Computed values

We ran r2SCAN, quasi-harmonic to first order on Al<sub>8</sub>Os<sub>3</sub>MoPa<sub>2</sub> (Cmcm, #63) and found that its average linear CTE at 300 K (r2SCAN) is 7.2 ppm/K, its mean α<sub>L</sub> (r²SCAN, 300–1000 K) is 7.9 ppm/K, its mode-averaged Grüneisen parameter at 300 K calculated with the r²SCAN functional is 1.53 and its r2SCAN thermal pressure coefficient at 300 K is 3.42 MPa/K.